DFT results

Compound; Theory; Remark; Offset between the valence band maxima [eV]; ΔEc [eV]
cation-first MgZnSe2/GaAs interface with GaAs under +0% strain; VASP (LAK); positive if it keeps its carrier in the second material; 1.66; -0.241